Simulation summary

1. In3 Ni1 Rh2 Y3 (P6̄2m): PET-OMat-S (machine-learned potential) unit cell volume (9 atoms) 188.7 Å³, volume per atom 20.97 Å³
2. B4 Ga2 Ti3 (P3̄m1): DFT-r2SCAN unit cell volume 102.5 Å³, number of formula units Z 1, volume per atom 11.39 Å³
3. Bi5 Ga1 In5 P1 (Pmm2): PBE+D3 unit cell volume (Z = 1) 350.0 Å³, volume per atom 29.17 Å³
4. As6 Pt4 Sr1 (C2/c): r²SCAN+rVV10 unit cell volume 861.5 Å³, number of formula units Z 4
5. Fe3 Ni2 Pt1 Rh2 (Cm): PET-OMat-S (machine-learned potential) unit cell volume 205.5 Å³, number of atoms in the cell 16
6. Ca1 K1 O4 V1 (P1̄): DFT-HSE06 unit cell volume (28 atoms) 474.0 Å³
7. C₂₄H₂₀ClNO₂Te₂ (P1̄): r²SCAN+D3(BJ) unit cell volume 1107 Å³, number of atoms in the cell 100, volume per atom 11.07 Å³
8. Ge2 Mg5 P10 Sn3 (I4̄): DFT-r2SCAN unit cell volume 1906 Å³, number of formula units Z 4, volume per atom 23.82 Å³
9. Mo4 S3 Se1 Te4 (P3m1): rVV10 unit cell volume 269.1 Å³, number of atoms in the cell 12
10. Co3 Hf2 Pt3 (Pmmm): DFT-r2SCAN unit cell volume 116.0 Å³, number of atoms in the cell 8, volume per atom 14.50 Å³
11. Be1 Cd2 O3 (P2₁): DFT-r2SCAN unit cell volume 803.5 Å³, number of atoms in the cell 72, volume per atom 11.16 Å³
12. lead tetroxide (Pbam): DFT-PBEsol unit cell volume 232.5 Å³, number of atoms in the cell 14
13. BaPtSi3 (I4mm): PET-OMAD-S (machine-learned potential) unit cell volume (Z = 2) 192.5 Å³
14. Sr2CaHg3 (P-3m1): MACE-MPA-0 (machine-learned potential) unit cell volume (Z = 1) 187.0 Å³
15. C5 Fe1 O5 (C2/c): PET-MAD-S 1.6+D3(BJ) (machine-learned potential) unit cell volume (44 atoms) 661.9 Å³
16. YScAl2O6 (R32): DFT-PBE unit cell volume (hexagonal axes, 30 atoms) 301.4 Å³
17. I6 Sn1 Tl1 V1 (P312): r²SCAN+U+rVV10 unit cell volume 362.0 Å³, number of atoms in the cell 9
18. Bi2 S1 Sb2 Se3 Te2 (Pm): PET-OMat-S+D3(BJ) (machine-learned potential) unit cell volume 286.9 Å³, number of formula units Z 1, volume per atom 28.69 Å³
19. Fe2 N1 Zr6 (P2₁/c): DFT-r2SCAN unit cell volume 329.2 Å³, number of atoms in the cell 18
20. Ag1 Ga1 O6 V2 (P4/mmm): PET-OMat-S (machine-learned potential) unit cell volume 111.1 Å³, number of formula units Z 1
21. F6 Pu1 Rb1 Zn1 (Imma): DFT-r2SCAN unit cell volume 586.1 Å³, number of atoms in the cell 36
22. NbRh3 (Pm-3m): r²SCAN-L unit cell volume (Z = 1) 58.84 Å³
23. Cu1 I4 In1 (C2/m): rev-vdW-DF2 unit cell volume (Z = 2) 402.0 Å³
24. Cd1 Ge2 I6 (Pm): r²SCAN+D4 unit cell volume 343.0 Å³, number of formula units Z 1
25. HfTi4N5 (Immm): GFN1-xTB (tight binding) unit cell volume 186.9 Å³, number of formula units Z 2, volume per atom 9.345 Å³
26. Co1 Ni1 Ru2 (Pmmm): DFT-PBEsol unit cell volume 47.36 Å³, number of atoms in the cell 4
27. C1 N1 Ti2 (P3̄m1): DFT-PBE unit cell volume 39.77 Å³, number of atoms in the cell 4
28. Ca1 O4 Pb1 Rb2 (P2/m): DFT-PBEsol unit cell volume (8 atoms) 132.9 Å³
29. ilmenite cobalt metatitanate: MACE-MPA-0 (machine-learned potential) unit cell volume (hexagonal axes, Z = 6) 319.6 Å³, volume per atom 10.65 Å³
30. Co1 Mn1 Pr1 Si2 (I4̄m2): PET-OMat-S (machine-learned potential) unit cell volume 161.0 Å³, number of atoms in the cell 10
31. Ag3 In2 Sr1 (P6/mmm): DFT-r2SCAN unit cell volume (Z = 1) 140.9 Å³
32. HfZr2TiN2 (Amm2): DFT-PBEsol unit cell volume (12 atoms) 175.7 Å³, volume per atom 14.65 Å³